DFT results

| formula | symmetry | functional | maximum acousto-optic figure of merit M_2 for longitudinal waves [10⁻¹⁵ s³/kg] | max. Brillouin FOM (n⁷p²/ρv) [10⁻⁹ m² s/kg] | mean refractive index change per unit pressure [10⁻³ per GPa] | stress-optical constant C_max [per TPa] |
|---|---|---|---|---|---|---|
| Zr3SnO8 | P-43m, no. 215 | r2SCAN+rVV10 | 0.36 | 36.0 | -1.00 | 8.72 |
| BaZrN2 | P4/nmm, no. 129 | r2SCAN+rVV10 | 18.06 | 207 | 5.18 | 22.13 |